{"formula": "RhGeF6", "sg": "P-1", "xc": "DFT-r2SCAN", "elastic stiffness C44 [GPa]": 40.5, "elastic stiffness C55 [GPa]": 50.4, "elastic stiffness C66 [GPa]": 30.1, "elastic stiffness C14 [GPa]": 20.5, "elastic stiffness C15 [GPa]": -11.6, "elastic stiffness C16 [GPa]": 1.8}
{"formula": "Cr2YLaC3", "sg": "Cm", "xc": "DFT-r2SCAN", "elastic stiffness C44 [GPa]": 39.3, "elastic stiffness C55 [GPa]": 74.0, "elastic stiffness C66 [GPa]": 79.8, "elastic stiffness C15 [GPa]": -27.4, "elastic stiffness C25 [GPa]": 13.1, "elastic stiffness C35 [GPa]": 24.4}
{"formula": "BiIrAs", "sg": "P2_1/c", "xc": "DFT-r2SCAN", "elastic stiffness C46 [GPa]": -24.1}
{"formula": "V4MgO8", "sg": "C2", "xc": "r2SCAN+U", "elastic stiffness C46 [GPa]": -2.5}
{"formula": "NbNi4P2", "sg": "P42/mnm", "xc": "DFT-r2SCAN", "elastic stiffness C11 [GPa]": 337, "elastic stiffness C12 [GPa]": 160, "elastic stiffness C13 [GPa]": 186, "elastic stiffness C33 [GPa]": 338, "elastic stiffness C44 [GPa]": 111, "elastic stiffness C66 [GPa]": 90.9}
{"formula": "PtRhFeTa", "sg": "Pmmm", "xc": "DFT-r2SCAN", "elastic stiffness C11 [GPa]": 342, "elastic stiffness C12 [GPa]": 175, "elastic stiffness C13 [GPa]": 200, "elastic stiffness C22 [GPa]": 426, "elastic stiffness C23 [GPa]": 175, "elastic stiffness C33 [GPa]": 357}
{"formula": "Co3MnP4O16", "sg": "Pm", "xc": "r2SCAN+U", "elastic stiffness C44 [GPa]": 54.8, "elastic stiffness C55 [GPa]": 55.0, "elastic stiffness C66 [GPa]": 41.3, "elastic stiffness C15 [GPa]": 3.9, "elastic stiffness C25 [GPa]": 7.0, "elastic stiffness C35 [GPa]": -4.7}
{"formula": "Al6Zn3La2", "sg": "P-62m", "xc": "DFT-r2SCAN", "elastic stiffness C11 [GPa]": 172, "elastic stiffness C12 [GPa]": 35.7, "elastic stiffness C13 [GPa]": 31.9, "elastic stiffness C33 [GPa]": 153, "elastic stiffness C44 [GPa]": 59.6}
{"formula": "HfNb2Au", "sg": "P4mm", "xc": "DFT-r2SCAN", "elastic stiffness C11 [GPa]": 221, "elastic stiffness C12 [GPa]": 144, "elastic stiffness C13 [GPa]": 124, "elastic stiffness C33 [GPa]": 221, "elastic stiffness C44 [GPa]": 48.4, "elastic stiffness C66 [GPa]": 55.0}
{"formula": "AlGaNi2Co2Ti2", "sg": "P-4m2", "xc": "DFT-r2SCAN", "elastic stiffness C11 [GPa]": 337, "elastic stiffness C12 [GPa]": 62.5, "elastic stiffness C13 [GPa]": 131, "elastic stiffness C33 [GPa]": 269, "elastic stiffness C44 [GPa]": 137, "elastic stiffness C66 [GPa]": 68.9}
{"formula": "V2MoRh9", "sg": "R3m", "xc": "DFT-r2SCAN", "elastic stiffness C11 [GPa]": 501, "elastic stiffness C12 [GPa]": 175, "elastic stiffness C13 [GPa]": 165, "elastic stiffness C33 [GPa]": 541, "elastic stiffness C44 [GPa]": 123, "elastic stiffness C14 [GPa]": -11.7}
{"formula": "WNbCa2O6", "sg": "P2_1/c", "xc": "r2SCAN+U", "elastic stiffness C11 [GPa]": 261, "elastic stiffness C12 [GPa]": 161, "elastic stiffness C13 [GPa]": 92.2, "elastic stiffness C22 [GPa]": 295, "elastic stiffness C23 [GPa]": 95.5, "elastic stiffness C33 [GPa]": 332}
{"formula": "ZrRh4Zn2Ge", "sg": "P4/mmm", "xc": "DFT-r2SCAN", "elastic stiffness C11 [GPa]": 295, "elastic stiffness C12 [GPa]": 139, "elastic stiffness C13 [GPa]": 173, "elastic stiffness C33 [GPa]": 252, "elastic stiffness C44 [GPa]": 85.9, "elastic stiffness C66 [GPa]": 109}
{"formula": "Mn2Ca2Ge2N", "sg": "C2/m", "xc": "DFT-r2SCAN", "elastic stiffness C46 [GPa]": 11.2}
{"formula": "C6H4Cl2N2NiO", "sg": "P2/c", "xc": "r2SCAN+rVV10", "elastic stiffness C46 [GPa]": -5.9}
{"formula": "Hf2PtZn", "sg": "Amm2", "xc": "DFT-r2SCAN", "elastic stiffness C11 [GPa]": 245, "elastic stiffness C12 [GPa]": 139, "elastic stiffness C13 [GPa]": 109, "elastic stiffness C22 [GPa]": 176, "elastic stiffness C23 [GPa]": 105, "elastic stiffness C33 [GPa]": 284}
{"formula": "Sr2SiTe2S2", "sg": "P2_1/m", "xc": "r2SCAN+rVV10", "elastic stiffness C11 [GPa]": 59.8, "elastic stiffness C12 [GPa]": 24.2, "elastic stiffness C13 [GPa]": 23.4, "elastic stiffness C22 [GPa]": 70.7, "elastic stiffness C23 [GPa]": 20.1, "elastic stiffness C33 [GPa]": 65.5}
{"formula": "AlMnSc", "sg": "Imma", "xc": "DFT-r2SCAN", "elastic stiffness C44 [GPa]": 72.5, "elastic stiffness C55 [GPa]": 70.3, "elastic stiffness C66 [GPa]": 59.7}
{"formula": "In7Au4Sr3", "sg": "C2/m", "xc": "DFT-r2SCAN", "elastic stiffness C46 [GPa]": -0.2}
{"formula": "ZrMg4N4", "sg": "P-1", "xc": "DFT-r2SCAN", "elastic stiffness C44 [GPa]": 41.0, "elastic stiffness C55 [GPa]": 56.5, "elastic stiffness C66 [GPa]": 63.6, "elastic stiffness C14 [GPa]": 1.1, "elastic stiffness C15 [GPa]": 2.2, "elastic stiffness C16 [GPa]": -28.0}
{"formula": "Pt8Pd2Cr", "sg": "C2/m", "xc": "DFT-r2SCAN", "elastic stiffness C11 [GPa]": 323, "elastic stiffness C12 [GPa]": 213, "elastic stiffness C13 [GPa]": 175, "elastic stiffness C22 [GPa]": 317, "elastic stiffness C23 [GPa]": 204, "elastic stiffness C33 [GPa]": 339}
{"formula": "Mo5Nb", "sg": "C2/m", "xc": "DFT-r2SCAN", "elastic stiffness C11 [GPa]": 465, "elastic stiffness C12 [GPa]": 151, "elastic stiffness C13 [GPa]": 152, "elastic stiffness C22 [GPa]": 398, "elastic stiffness C23 [GPa]": 217, "elastic stiffness C33 [GPa]": 403}
{"formula": "apatite-type strontium chlorophosphate", "xc": "DFT-r2SCAN", "elastic stiffness C11 [GPa]": 121, "elastic stiffness C12 [GPa]": 37.0, "elastic stiffness C13 [GPa]": 54.4, "elastic stiffness C33 [GPa]": 164, "elastic stiffness C44 [GPa]": 41.6}
{"formula": "C4H6N2O7SSr", "sg": "P-1", "xc": "r2SCAN+rVV10", "elastic stiffness C44 [GPa]": 6.3, "elastic stiffness C55 [GPa]": 8.8, "elastic stiffness C66 [GPa]": 6.5, "elastic stiffness C14 [GPa]": -2.6, "elastic stiffness C15 [GPa]": -1.7, "elastic stiffness C16 [GPa]": 3.1}
{"formula": "Nd2B8O15", "sg": "P2/c", "xc": "DFT-r2SCAN", "elastic stiffness C44 [GPa]": 96.5, "elastic stiffness C55 [GPa]": 149, "elastic stiffness C66 [GPa]": 148, "elastic stiffness C15 [GPa]": 7.7, "elastic stiffness C25 [GPa]": 16.6, "elastic stiffness C35 [GPa]": -11.0}
{"formula": "C4H7LiO2", "sg": "P2_1/c", "xc": "r2SCAN+rVV10", "elastic stiffness C46 [GPa]": 2.2}
{"formula": "SrZr2F10", "sg": "C2/c", "xc": "DFT-r2SCAN", "elastic stiffness C11 [GPa]": 70.9, "elastic stiffness C12 [GPa]": 23.1, "elastic stiffness C13 [GPa]": 45.3, "elastic stiffness C22 [GPa]": 62.6, "elastic stiffness C23 [GPa]": 26.4, "elastic stiffness C33 [GPa]": 62.0}
{"formula": "silver manganese phosphate", "sg": "P-1", "xc": "r2SCAN+U", "elastic stiffness C45 [GPa]": -4.0, "elastic stiffness C46 [GPa]": -2.8, "elastic stiffness C56 [GPa]": 1.7}
{"formula": "Ga2Sr2BaSi2", "sg": "Immm", "xc": "DFT-r2SCAN", "elastic stiffness C11 [GPa]": 111, "elastic stiffness C12 [GPa]": 17.5, "elastic stiffness C13 [GPa]": 19.3, "elastic stiffness C22 [GPa]": 86.7, "elastic stiffness C23 [GPa]": 27.1, "elastic stiffness C33 [GPa]": 90.4}
{"formula": "Sn2AgSb3", "sg": "Cc", "xc": "r2SCAN+rVV10", "elastic stiffness C46 [GPa]": -4.9}
{"formula": "iron(II) selenate", "sg": "Cmcm", "xc": "r2SCAN+U", "elastic stiffness C11 [GPa]": 177, "elastic stiffness C12 [GPa]": 54.8, "elastic stiffness C13 [GPa]": 57.8, "elastic stiffness C22 [GPa]": 93.0, "elastic stiffness C23 [GPa]": 37.8, "elastic stiffness C33 [GPa]": 76.0}
{"formula": "Al2Ru3B2", "sg": "Cmmm", "xc": "DFT-r2SCAN", "elastic stiffness C11 [GPa]": 393, "elastic stiffness C12 [GPa]": 212, "elastic stiffness C13 [GPa]": 155, "elastic stiffness C22 [GPa]": 357, "elastic stiffness C23 [GPa]": 160, "elastic stiffness C33 [GPa]": 466}